Calculated properties

AlGeTe in R3̄m, No. 166, at 300 K
functional: r2SCAN+rVV10
Λ_median of heat-carrying phonons: 98 nm
median speed of heat-carrying phonons: 2.0 km s⁻¹
median relaxation time τ of the heat carriers: 50 ps

B8 MgTe, +3% biaxial strain in the (11-20) plane
functional: r²SCAN
E(ε) − E(0): 13.42 meV/atom
half-trace of the in-plane stress tensor (compression negative): 2.622 GPa

Na2CeNiO4 in P4122
functional: r2SCAN+U
computed band gap Eg: 2.01 eV

GaAuMn₄N₂ in P6̄m2, No. 187
functional: r²SCAN
main component Vzz of the EFG tensor at Ga: -11.1 ×10²¹ V/m²
η of the EFG at Ga: 0.19
Ga quadrupolar coupling constant CQ (absolute value): 45.8 MHz
highest ν_NQR(Ga): 23.1 MHz
main component Vzz of the EFG tensor at N: 0.51 ×10²¹ V/m²

β-Mo₂N(001) on cubic PbS(100)
functional: r2SCAN+rVV10
shortest film–substrate distance: 2.54 Å

TiSn9O20 in Cmmm
functional: r²SCAN
formation energy: -2.00 eV per atom

GaRu₃Mo₂ in P4/mmm, No. 123
functional: r²SCAN
average Bader charge of Mo: 0.68 e
average Bader charge of Ru: -0.61 e
average Bader charge of Ga: 0.47 e

In₄CuIr in P4/mmm, No. 123
functional: r²SCAN
plasma energy: 6.72 eV
root-mean-square Fermi velocity: 9.06 ×10⁵ m/s
λ × ρ0: 10.4 ×10⁻¹⁶ Ω m²
minimum plasma energy ħω_p: 6.31 eV
Drude plasma energy (maximum over directions): 6.92 eV
resistivity × MFP along the best axis: 9.78 ×10⁻¹⁶ Ω m²